Calculated properties

At the r2SCAN+rVV10 level, Bi3Au2Sr2 [C2/m, monoclinic] shows a total DOS at the Fermi energy calculated with SOC of 0.28 per eV per atom.
According to PBEsol, GeScGaTe4 [I-4, tetragonal] has a crystallographic density Dx of 5.007 g/cm³, an average nearest-neighbor distance of 2.695 Å, a lattice constant a of 6.208 Å, a c lattice constant of 12.01 Å, an average nearest-neighbor distance around Sc (CN = 4) of 2.784 Å and an average nearest-neighbor distance around Ga (CN = 4) of 2.646 Å.